formula & space group & method & result & measured \\
\hline
Ni$_2$O$_8$Pt$_3$ & R$\bar{3}$m & r2SCAN & largest local moment 1.64 μB; magnetic polarization J 0.00 T; lowest energy among non-FM spin configurations, referenced to FM -109 meV per magnetic atom & - \\
Sb2O3 & Fd-3m & r2SCAN+rVV10 & calculated E$_g$^dir 3.63 eV & Sb2O3 (orthorhombic, Pccn): optical gap = 3.3 eV \\